Simulation summary

PBEsol+DMFT gives monoclinic MnO in Cm, No. 8 a largest lasting moment of a d shell in the paramagnet of 4.809 μB and a largest instantaneous moment of a d shell of 4.828 μB.

DD-RSH-CAM gives a H interstitial in orthorhombic Ba$_{2}$MgBi$_{2}$ in Cmc2$_{1}$, No. 36 a transition level above valence band (+1/-1) of 0.33 eV and a transition level below conduction band (+1/-1) of 0.73 eV.